Calculated properties

Compound; Symmetry; System; Functional; Surface energy [J/m²]
Mn2Co2Ni2SnGe; R-3m; (0001) surface; r2SCAN; 1.89